1. tetragonal Pt12AgGa3 in P4/mmm, tetragonal: r2SCAN Fermi-level density of states g(EF) in the presence of SOC 0.85 per eV per atom
2. Ba2EuReO6 in Fm-3m: r2SCAN Fermi-level density of states g(EF) in the presence of SOC 0.54 per eV per atom
3. D022 TaGa3: r2SCAN Fermi-level density of states g(EF) in the presence of SOC 0.15 per eV per atom
4. La8Ag2Au in C2/m: r2SCAN Fermi-level density of states g(EF) in the presence of SOC 0.93 per eV per atom
5. hexagonal Au2InSb in P-6m2, hexagonal: r2SCAN Fermi-level density of states g(EF) in the presence of SOC 0.32 per eV per atom
6. rhombohedral Y2CrIr3 in R-3m, rhombohedral: r2SCAN Fermi-level density of states g(EF) in the presence of SOC 0.67 per eV per atom, cohesive energy per atom with spin-orbit coupling (SOC) 5.88 eV atom⁻¹
7. tetragonal Ni12PtGe3 in P4/mmm, tetragonal: r2SCAN Fermi-level density of states g(EF) in the presence of SOC 1.02 per eV per atom
8. monoclinic Ca4IrSb in C2/c, monoclinic: r2SCAN Fermi-level density of states g(EF) in the presence of SOC 0.41 per eV per atom